Crystal & System & Method & Remark & Result \\
\hline
amorphous Si4O5N2 & Te on Si's site & hybrid DFT (HSE06) & this method missed its lab check in oxides; a learned potential made the glass; HSE06 spreads holes too much in silica; only 3 of 6 sites gave a value & standard deviation over sites of the vertical level above valence band (charge +1 to 0) 0.10 eV \\
amorphous Sn$_{33.33}$O$_{66.67}$ & Ti$_{\mathrm{Sn}}$ center & hybrid DFT (HSE06) & this method missed its lab check; a learned potential made the glass; only 2 of 6 sites gave a value & standard deviation over sites of the vertical level above valence band (charge -1 to 0) 0.05 eV \\
amorphous Te$_{33.33}$O$_{66.67}$ & Cu$_{\mathrm{i}}$ center & hybrid DFT (HSE06) & this method missed its lab check; a learned potential made the glass & standard deviation over sites of the vertical level above valence band (charge +2 to +1) 0.27 eV; standard deviation over sites of the vertical level above valence band (charge +1 to +2) 0.21 eV; standard deviation over sites of the vertical level above valence band (charge 0 to +1) 0.45 eV; standard deviation over sites of the vertical level above valence band (charge 0 to -1) 0.49 eV; standard deviation over sites of the vertical level above valence band (charge -1 to 0) 0.33 eV \\
amorphous Al$_{28.57}$Mg$_{14.29}$O$_{57.14}$ & Y$_{\mathrm{Al}}$ center & hybrid DFT (HSE06) & this method missed its lab check; a learned potential made the glass; only 2 of 6 sites gave a value & standard deviation over sites of the vertical level above valence band (charge +1 to 0) 0.11 eV; standard deviation over sites of the vertical level above valence band (charge -1 to 0) 0.02 eV \\
amorphous Hf2Si2O5N2 & interstitial Ag & hybrid DFT (HSE06) & this method missed its lab check in oxides; a learned potential made the glass; only 2 of 6 sites gave a value & standard deviation over sites of the vertical level above valence band (charge +2 to +1) 0.27 eV \\
amorphous Al$_{42.86}$N$_{14.29}$O$_{42.86}$ & Ti$_{\mathrm{Al}}$ center & hybrid DFT (HSE06) & this method missed its lab check in oxides; a learned potential made the glass & standard deviation over sites of the vertical level above valence band (charge +1 to 0) 0.46 eV; standard deviation over sites of the vertical level above valence band (charge 0 to +1) 0.57 eV; standard deviation over sites of the vertical level above valence band (charge -1 to 0) 0.37 eV \\
amorphous Zr$_{33.33}$O$_{66.67}$ & Ti$_{\mathrm{Zr}}$ center & hybrid DFT (HSE06) & this method missed its lab check; a learned potential made the glass & standard deviation over sites of the vertical level above valence band (charge +1 to 0) 0.20 eV; standard deviation over sites of the vertical level above valence band (charge 0 to -1) 0.17 eV; standard deviation over sites of the vertical level above valence band (charge -1 to 0) 0.23 eV; standard deviation over sites of the vertical level above valence band (charge -2 to -1) 0.25 eV \\
amorphous Ga$_{40}$O$_{60}$ & As$_{\mathrm{Ga}}$ center & hybrid DFT (HSE06) & this method missed its lab check; a learned potential made the glass & standard deviation over sites of the vertical level above valence band (charge +1 to +2) 0.32 eV; standard deviation over sites of the vertical level above valence band (charge +1 to 0) 0.22 eV; standard deviation over sites of the vertical level above valence band (charge 0 to +1) 0.20 eV; standard deviation over sites of the vertical level above valence band (charge -1 to 0) 0.34 eV \\
amorphous Ta$_{28.57}$O$_{71.43}$ & Cd$_{\mathrm{Ta}}$ center & hybrid DFT (HSE06) & this method missed its lab check; a learned potential made the glass & standard deviation over sites of the vertical level above valence band (charge -2 to -3) 0.23 eV \\
amorphous Y$_{40}$O$_{60}$ & Nb$_{\mathrm{Y}}$ center & hybrid DFT (HSE06) & this method missed its lab check; a learned potential made the glass & standard deviation over sites of the vertical level above valence band (charge +2 to +1) 0.26 eV; standard deviation over sites of the vertical level above valence band (charge +1 to +2) 0.24 eV; standard deviation over sites of the vertical level above valence band (charge 0 to +1) 0.18 eV; standard deviation over sites of the vertical level above valence band (charge -1 to 0) 0.19 eV \\
amorphous HfSiO4 & Ge on Hf's site & hybrid DFT (HSE06) & this method missed its lab check; a learned potential made the glass; only 3 of 6 sites gave a value & standard deviation over sites of the vertical level above valence band (charge 0 to -1) 0.12 eV \\
amorphous Si$_{40}$N$_{40}$O$_{20}$ & P$_{\mathrm{O}}$ center & hybrid DFT (HSE06) & this method missed its lab check in oxides; a learned potential made the glass; often inside a band & standard deviation over sites of the vertical level above valence band (charge 0 to +1) 0.37 eV \\